With BEEF-vdW, we obtain for monoclinic CaSn2 in P21/m a volume of the unit cell (Z = 2) of 173.9 Å³.

With r2SCAN, we obtain for Pt3In in Cmmm a unit cell volume of 130.5 Å³, a number of atoms in the cell of 8 and a volume per atom of 16.31 Å³.

Calculations on YMn3AlB in Amm2 with r2SCAN yield a cell volume V (Z = 4) of 362.9 Å³.

Calculations on rhombohedral La2S3 in R-3 with HSE06 yield a conventional cell volume (hexagonal axes) of 944.1 Å³ and a number of formula units Z of 6.

With PET-MAD-S 1.6 (machine-learned potential), we obtain for rhombohedral ordered GeS0.75Se0.25 in R-3m a volume of the conventional unit cell (hexagonal axes, 24 atoms) of 492.5 Å³.

Calculations on Ti4C3N in R-3m with r2SCAN yield a unit cell volume (hexagonal axes, Z = 3) of 239.3 Å³.

With r2SCAN, we obtain for orthorhombic LiHg2Zn in Cmcm a unit-cell volume of 292.2 Å³ and a number of atoms in the cell of 16.

Calculations on orthorhombic Sb4Se3 in Pnma with r2SCAN+D4 yield a volume of the unit cell (28 atoms) of 940.0 Å³.

With r2SCAN, we obtain for TaNbPt4 in Cmmm a volume of the conventional unit cell (12 atoms) of 194.3 Å³ and a volume per atom of 16.19 Å³.

Calculations on trigonal KNaHgF6 in P312 with r2SCAN+SOC yield a volume of the conventional unit cell of 160.4 Å³ and a number of atoms in the cell of 9.

Calculations on trigonal Hf5NbCN5 in P3m1 with PBE yield a volume of the unit cell of 140.6 Å³ and a number of formula units Z of 1.

Calculations on monoclinic Ca3Am2Sb3O14 in C2/m with r2SCAN yield a volume of the conventional unit cell (44 atoms) of 579.0 Å³.

With optB88-vdW, we obtain for hexagonal ordered In0.5Ga0.5Se in P-6m2 a volume of the conventional unit cell of 224.1 Å³, a number of atoms in the cell of 8 and a volume per atom of 28.01 Å³.

With r2SCAN, we obtain for trigonal KPt(PO4)2 in P-3 a cell volume (12 atoms) of 163.9 Å³.

Calculations on cubic PdRh3 in Pm-3m with PBE yield a unit-cell volume of 57.57 Å³ and a number of atoms in the cell of 4.

With r2SCAN+D3(BJ), we obtain for monoclinic C2H6Hg in P21/c a unit cell volume (Z = 2) of 191.3 Å³.

Calculations on TiNb4BeZn2 in I4/mcm with PBEsol yield a cell volume V (Z = 4) of 489.6 Å³.

Calculations on trigonal Pt3Ge2 in P-3m1 with PET-MAD-S 1.6 (machine-learned potential) yield a conventional cell volume (Z = 1) of 85.99 Å³.

Calculations on hexagonal PbSe in P63mc with LDA yield a volume of the unit cell (Z = 4) of 234.2 Å³.

Calculations on kawazulite (Te2Bi2Se) with r2SCAN+D3(BJ) yield a volume of the conventional unit cell (hexagonal axes) of 494.0 Å³ and a number of formula units Z of 3.

Calculations on CaHgC4 in P6/mmm with r2SCAN yield a unit-cell volume (Z = 2) of 172.3 Å³.

With r2SCAN+rVV10, we obtain for hexagonal AgB in P63/mmc a volume of the unit cell (4 atoms) of 50.96 Å³.

Calculations on tetragonal TaNi6Cd in P4/mmm with LAK yield a conventional cell volume (Z = 1) of 103.9 Å³.

Calculations on Ti3CdN in Pm-3m with r2SCAN yield a unit cell volume (Z = 1) of 72.40 Å³.